Simulation summary

Compound; Symmetry; Method; Remark; Result
K3MnO3Br; P63/m; r2SCAN meta-GGA; -; net moment per formula unit 0.00 μB
hexagonal CsGdTe2; P63/mmc, No. 194; r2SCAN meta-GGA; other calculations of this phase find no net moment; total spin moment per formula unit 7.0 μB